DFT results

When L21 NdAg2In is calculated with DFT (r2SCAN), the average linear CTE at 100 K is 15.9 ppm/K, the average linear CTE at 200 K is 17.7 ppm/K, the average linear CTE at room temperature is 18.1 ppm/K, the average linear CTE at 400 K is 18.2 ppm/K, the average linear CTE at 500 K is 18.3 ppm/K and the average linear CTE at 700 K is 18.4 ppm/K.

When cubic ordered Mg0.125Cd0.875Te (F-43m) is calculated with r²SCAN+rVV10, the average linear CTE at 100 K is 2.2 ppm/K, the average linear CTE at 200 K is 4.2 ppm/K, the average linear CTE at room temperature is 4.7 ppm/K, the average linear CTE at 400 K is 4.9 ppm/K, the average linear CTE at 500 K is 5.0 ppm/K and the average linear CTE at 700 K is 5.1 ppm/K.

When rhombohedral hafnium(IV) sulfide (HfS2) (R-3m) is calculated with r²SCAN+rVV10, the average linear CTE at 1000 K is 10.3 ppm/K and the average linear CTE at 1300 K is 10.4 ppm/K.

When tetragonal Ga2TeS2 (I41md) is calculated with r²SCAN+rVV10, the average linear CTE at 100 K is 5.3 ppm/K, the average linear CTE at 200 K is 8.0 ppm/K, the average linear CTE at room temperature is 8.9 ppm/K, the average linear CTE at 400 K is 9.3 ppm/K, the average linear CTE at 500 K is 9.5 ppm/K and the average linear CTE at 700 K is 9.7 ppm/K.

We ran DFT (r2SCAN) on tetragonal Ti2Si (I4/mcm) and found that its average linear CTE at 100 K is 3.1 ppm/K, its average linear CTE at 200 K is 6.4 ppm/K, its average linear CTE at room temperature is 7.6 ppm/K, its average linear CTE at 400 K is 8.1 ppm/K, its average linear CTE at 500 K is 8.4 ppm/K and its average linear CTE at 700 K is 8.7 ppm/K.

When cubic Mn3Co20B6 (Fm-3m) is calculated with DFT (r2SCAN), the average linear CTE at 1000 K is 15.1 ppm/K.

When Ga8As7N (F-43m) is calculated with DFT (r2SCAN), the average linear CTE at 1000 K is 8.1 ppm/K and the average linear CTE at 1300 K is 8.2 ppm/K.

We ran r²SCAN+rVV10 on trigonal ordered Hg0.5Cd0.5Te (P3m1) and found that its average linear CTE at 1000 K is 4.0 ppm/K and its average linear CTE at 1300 K is 4.0 ppm/K.

When chalcopyrite copper aluminium ditelluride is calculated with r²SCAN+rVV10, the average linear CTE at 100 K is 4.3 ppm/K, the average linear CTE at 200 K is 7.2 ppm/K, the average linear CTE at room temperature is 8.0 ppm/K, the average linear CTE at 400 K is 8.4 ppm/K, the average linear CTE at 500 K is 8.5 ppm/K and the average linear CTE at 700 K is 8.7 ppm/K. As measured, it has a linear thermal expansion coefficient of 9.13 10⁻⁶/K (chalcopyrite, powder, 298 K, average over directions, (2a+c)/3, X-ray diffraction).

When trigonal zinc monosulfide (ZnS) (P3m1) is calculated with DFT (r2SCAN), the average linear CTE at 200 K is 5.0 ppm/K, the average linear CTE at room temperature is 6.3 ppm/K, the average linear CTE at 400 K is 6.8 ppm/K, the average linear CTE at 500 K is 7.1 ppm/K, the average linear CTE at 700 K is 7.3 ppm/K and the average linear CTE at 1000 K is 7.4 ppm/K. When ZnS (phase not stated) is measured, the linear thermal expansion coefficient is 6.6 10⁻⁶/K (Kodak Irtran 2).

When Mg2SnSiN4 (I-42m) is calculated with DFT (r2SCAN), the average linear CTE at 1300 K is 6.7 ppm/K.

We ran DFT (r2SCAN) on hexagonal Ti2GaN (P63/mmc) and found that its average linear CTE at 1000 K is 9.8 ppm/K and its average linear CTE at 1300 K is 10.0 ppm/K.

We ran DFT (r2SCAN) on cubic ZrNi4Zn (F-43m) and found that its average linear CTE at 100 K is 6.6 ppm/K, its average linear CTE at 200 K is 9.6 ppm/K, its average linear CTE at room temperature is 10.6 ppm/K, its average linear CTE at 400 K is 10.9 ppm/K, its average linear CTE at 500 K is 11.1 ppm/K and its average linear CTE at 700 K is 11.4 ppm/K.

When Heusler Co2MnSn is calculated with DFT (r2SCAN), the average linear CTE at 100 K is 6.6 ppm/K, the average linear CTE at 200 K is 10.4 ppm/K, the average linear CTE at room temperature is 11.5 ppm/K, the average linear CTE at 400 K is 12.1 ppm/K, the average linear CTE at 500 K is 12.4 ppm/K and the average linear CTE at 700 K is 12.8 ppm/K.

We ran DFT (r2SCAN) on Mn5Si3-type Y5Si3 and found that its average linear CTE at 100 K is 6.1 ppm/K, its average linear CTE at 200 K is 8.7 ppm/K, its average linear CTE at room temperature is 9.4 ppm/K, its average linear CTE at 400 K is 9.7 ppm/K, its average linear CTE at 500 K is 9.8 ppm/K and its average linear CTE at 700 K is 10.0 ppm/K.

We ran DFT (r2SCAN) on beta-aluminium trifluoride and found that its average linear CTE at 1000 K is 14.6 ppm/K.

When Ti5Al2C3 MAX phase is calculated with DFT (r2SCAN), the average linear CTE at 1000 K is 8.3 ppm/K and the average linear CTE at 1300 K is 8.4 ppm/K.

We ran DFT (r2SCAN) on ZrO2 (P42/nmc) and found that its average linear CTE at 100 K is 5.7 ppm/K, its average linear CTE at 200 K is 9.2 ppm/K, its average linear CTE at room temperature is 10.7 ppm/K, its average linear CTE at 400 K is 11.4 ppm/K, its average linear CTE at 500 K is 11.8 ppm/K and its average linear CTE at 700 K is 12.2 ppm/K. Experiment gives it a linear thermal expansion coefficient of 10.5 10⁻⁶/K (tetragonal, ceramic, 303 to 873 K, Y2O3-stabilised (Y-TZP)).

When orthorhombic BaCuTe2O7 (Ama2) is calculated with DFT (r2SCAN), the average linear CTE at 1000 K is 11.6 ppm/K.

We ran DFT (r2SCAN) on hexagonal WRu3 (P-6m2) and found that its average linear CTE at 1000 K is 7.5 ppm/K and its average linear CTE at 1300 K is 7.6 ppm/K.

We ran DFT (r2SCAN) on ferroelectric LiNbO3 (R3c) and found that its average linear CTE at 100 K is 4.7 ppm/K, its average linear CTE at 200 K is 10.8 ppm/K, its average linear CTE at room temperature is 13.4 ppm/K, its average linear CTE at 400 K is 14.5 ppm/K, its average linear CTE at 500 K is 15.1 ppm/K and its average linear CTE at 700 K is 15.7 ppm/K. Measurements on it find a linear thermal expansion coefficient of 11.1 10⁻⁶/K (polycrystal, 293 K).